Calculated properties

formula	symmetry	case	functional	remark	result
KBi2CuS4	Cmc2_1, #36	interstitial S (S_i), optimal growth conditions for forming the defect	r²SCAN with HSE06 band edges	further charges may be stable	E_f(q = 0, EF = E_VBM) 1.23 eV; E_f(q = -2, EF = E_VBM) 3.78 eV
Rb2NiBr5	I4mm, #107	-	r²SCAN+U+rVV10	-	C11 24.0 GPa; C12 13.1 GPa; C13 14.7 GPa; C33 19.3 GPa; C44 6.5 GPa; C66 7.7 GPa
Rb2Ag2SnSe4	C222, #21	-	PET-MAD-S 1.6 (machine-learned potential)	-	formation energy from the elements -0.7 eV per atom
amorphous Sn/Ga-doped In2O3 (13 cation % Sn and 8 cation % Ga)	-	-	r²SCAN with HSE06's shift	a learned potential made the glass	n at 633 nm 2.129
BiIn3S4	Cc, #9	-	r²SCAN and r²SCAN+rVV10	-	RI for light linearly polarised in the direction θ = 58° (from z), φ = 0° (from x) 3.052; RI for light linearly polarised in the direction θ = 32° (from z), φ = 180° (from x) 3.100; index of refraction for b-polarized light 3.116
KBeScTe3	Cmcm	-	r²SCAN+rVV10	-	zz component of the K electric-field-gradient tensor in its principal axis system -0.26 ×10²¹ V/m²; EFG asymmetry parameter η at the K site 0.53; K quadrupolar coupling constant CQ (absolute value) 0.381 MHz; max. NQR freq. (K) 0.199 MHz; zz component of the Be electric-field-gradient tensor in its principal axis system 0.182 ×10²¹ V/m²; EFG asymmetry parameter η at the Be site 0.97
GeAs	I4mm	-	PET-OMat-S (machine-learned potential)	-	atomic volume 21 Å^3/atom
Be2GeO4	Pnnm	-	HSE06	-	theoretical minimum vertical gap between the valence and conduction bands 5.95 eV
SrLa5In3	P-62m, #189	-	r²SCAN	-	Js 0.075 T; P(EF) 51 %
Fe2CrO4	P4_1, #76	-	r²SCAN+U	-	average Fe Bader charge 1.64 e; average Cr Bader charge 1.88 e; average O Bader charge -1.29 e
Ag8Au	I4/mmm, #139	-	r²SCAN	-	N(EF) with SOC 0.23 per eV per atom
NiTiF6	R-3	at 600 K	r²SCAN+U	-	cubic-to-harmonic force ratio in percent at classical thermal displacements 27; 4ph percentage of the scattering rate of heat-carrying modes 22; percentage of lattice thermal conductivity from wave-like tunnelling 18